DFT results

* Ba<sub>2</sub>RhZn<sub>6</sub> (space group P-3m1): r2SCAN unscreened free-carrier plasma energy ħω_p 4.18 eV, lowest bare plasma energy over all polarisations 3.92 eV, position of the lowest plasmon resonance 10.19 eV, plasmonic figure of merit −ε′/ε″ at 633 nm 0.40, α<sub>s</sub> (opaque sample) 39 %, light transmittance τ<sub>v</sub> of a 10 nm layer 34 %
* Ta<sub>2</sub>NbMo<sub>3</sub> (space group P4/mmm): r2SCAN unscreened free-carrier plasma energy ħω_p 7.77 eV, lowest bare plasma energy over all polarisations 7.27 eV, position of the lowest plasmon resonance 11.20 eV, plasmonic figure of merit −ε′/ε″ at 633 nm 0.19, α<sub>s</sub> (opaque sample) 33 %, light transmittance τ<sub>v</sub> of a 10 nm layer 25 %
* AuSnSe<sub>2</sub> (space group R-3m): r2SCAN unscreened free-carrier plasma energy ħω_p 5.55 eV, lowest bare plasma energy over all polarisations 5.30 eV, position of the lowest plasmon resonance 16.02 eV, α<sub>s</sub> (opaque sample) 44 %, light transmittance τ<sub>v</sub> of a 10 nm layer 22 %, hyperbolic bandwidth 0.00 eV
* La2GaSi3 (space group Pmm2): r2SCAN unscreened free-carrier plasma energy ħω_p 4.59 eV, lowest bare plasma energy over all polarisations 3.42 eV, position of the lowest plasmon resonance 13.67 eV, plasmonic figure of merit −ε′/ε″ at 633 nm 0.54, α<sub>s</sub> (opaque sample) 39 %, light transmittance τ<sub>v</sub> of a 10 nm layer 36 %
* Y<sub>2</sub>Ni<sub>6</sub>B (space group Fm-3m): r2SCAN unscreened free-carrier plasma energy ħω_p 1.71 eV, position of the lowest plasmon resonance 15.23 eV, α<sub>s</sub> (opaque sample) 43 %, light transmittance τ<sub>v</sub> of a 10 nm layer 20 %, mean imaginary part of the interband dielectric function from 800 to 2500 nm 43
* Ag<sub>5</sub>Se (space group P-62m): r2SCAN unscreened free-carrier plasma energy ħω_p 3.88 eV, lowest bare plasma energy over all polarisations 3.35 eV, position of the lowest plasmon resonance 9.78 eV, α<sub>s</sub> (opaque sample) 48 %, light transmittance τ<sub>v</sub> of a 10 nm layer 29 %, hyperbolic bandwidth 0.00 eV
* ScPd<sub>8</sub> (space group I4/mmm): r2SCAN unscreened free-carrier plasma energy ħω_p 5.09 eV, lowest bare plasma energy over all polarisations 5.03 eV, position of the lowest plasmon resonance 8.42 eV, plasmonic figure of merit −ε′/ε″ at 633 nm 0.45, α<sub>s</sub> (opaque sample) 34 %, light transmittance τ<sub>v</sub> of a 10 nm layer 26 %
* HfZrBi (space group P4/nmm): r2SCAN unscreened free-carrier plasma energy ħω_p 3.96 eV, lowest bare plasma energy over all polarisations 2.40 eV, position of the lowest plasmon resonance 17.18 eV, α<sub>s</sub> (opaque sample) 46 %, light transmittance τ<sub>v</sub> of a 10 nm layer 24 %, hyperbolic bandwidth 0.00 eV
* MgIn3 (space group P4/mmm): r2SCAN unscreened free-carrier plasma energy ħω_p 8.59 eV, lowest bare plasma energy over all polarisations 7.78 eV, position of the lowest plasmon resonance 11.23 eV, plasmonic figure of merit −ε′/ε″ at 633 nm 2.5, α<sub>s</sub> (opaque sample) 10 %, light transmittance τ<sub>v</sub> of a 10 nm layer 15 %
* ScMgAuZn (space group F-43m): r2SCAN unscreened free-carrier plasma energy ħω_p 5.48 eV, position of the lowest plasmon resonance 12.60 eV, plasmonic figure of merit −ε′/ε″ at 633 nm 0.62, α<sub>s</sub> (opaque sample) 37 %, light transmittance τ<sub>v</sub> of a 10 nm layer 48 %, mean imaginary part of the interband dielectric function from 800 to 2500 nm 38
* Pd<sub>6</sub>CuAl<sub>2</sub> (space group P4<sub>2</sub>/mnm): r2SCAN unscreened free-carrier plasma energy ħω_p 5.48 eV, lowest bare plasma energy over all polarisations 5.25 eV, plasmonic figure of merit −ε′/ε″ at 633 nm 0.43, α<sub>s</sub> (opaque sample) 34 %, light transmittance τ<sub>v</sub> of a 10 nm layer 27 %, hyperbolic bandwidth 0.00 eV
* BaPt<sub>2</sub>Bi<sub>2</sub> (space group I4/mmm): r2SCAN+rVV10 unscreened free-carrier plasma energy ħω_p 4.80 eV, lowest bare plasma energy over all polarisations 3.16 eV, position of the lowest plasmon resonance 10.85 eV, plasmonic figure of merit −ε′/ε″ at 633 nm 0.49, α<sub>s</sub> (opaque sample) 39 %, light transmittance τ<sub>v</sub> of a 10 nm layer 41 %
* Y<sub>2</sub>Pt<sub>4</sub>In<sub>3</sub>Ge (space group P-4m2): r2SCAN unscreened free-carrier plasma energy ħω_p 3.81 eV, lowest bare plasma energy over all polarisations 2.29 eV, position of the lowest plasmon resonance 13.34 eV, plasmonic figure of merit −ε′/ε″ at 633 nm 0.43, α<sub>s</sub> (opaque sample) 41 %, light transmittance τ<sub>v</sub> of a 10 nm layer 31 %
* SrPdGaAl (space group R3m): r2SCAN unscreened free-carrier plasma energy ħω_p 4.93 eV, lowest bare plasma energy over all polarisations 2.70 eV, position of the lowest plasmon resonance 12.52 eV, plasmonic figure of merit −ε′/ε″ at 633 nm 0.85, α<sub>s</sub> (opaque sample) 43 %
* SrZnIn<sub>2</sub> (space group Cmcm): r2SCAN unscreened free-carrier plasma energy ħω_p 4.41 eV, lowest bare plasma energy over all polarisations 4.24 eV, position of the lowest plasmon resonance 10.87 eV, plasmonic figure of merit −ε′/ε″ at 633 nm 0.04, α<sub>s</sub> (opaque sample) 38 %, light transmittance τ<sub>v</sub> of a 10 nm layer 16 %
* Ni<sub>6</sub>GaB<sub>2</sub> (space group Immm): r2SCAN unscreened free-carrier plasma energy ħω_p 2.68 eV, lowest bare plasma energy over all polarisations 2.31 eV, position of the lowest plasmon resonance 21.31 eV, plasmonic figure of merit −ε′/ε″ at 633 nm 0.30, α<sub>s</sub> (opaque sample) 36 %, light transmittance τ<sub>v</sub> of a 10 nm layer 23 %